First-principles data

When hexagonal Sc5Pb3 intermetallic in #193 is calculated with r2SCAN+rVV10 (remark: the magnetic order is undecided), the total spin moment per formula unit is 0.00 μB.
We ran r2SCAN meta-GGA on BaIr3O6 in Cmcm (remark: the magnetic order is undecided) and found that its total spin moment per formula unit is 0.99 μB.
When Cs2KCuF6 in Fm-3m is calculated with AK13 (remark: other calculations of this phase find no net moment), the total spin moment per formula unit is 2.0 μB.
We ran DFT (PBEsol) on Ba12Hf6Zr5TiO36 in Pmmm and found that its total spin moment per formula unit is 0.00 μB.
We ran HSE06 hybrid DFT on tetragonal osmium oxide (OsO2) in #136 (remark: in its own antiferromagnetic order) and found that its total spin moment per formula unit is 0.00 μB.
We ran r2SCAN+rVV10 on tetragonal sodium strontium tin telluride (Na2SrSnTe4) in #121 and found that its total spin moment per formula unit is 0.00 μB.
When monoclinic manganese platinum selenide (MnPtSe4) in #12 is calculated with rev-vdW-DF2 (remark: other calculations of this phase find no net moment), the total spin moment per formula unit is 2.69 μB.
We ran r2SCAN+rVV10 on La2NBr3 in Ibam and found that its total spin moment per formula unit is 0.00 μB.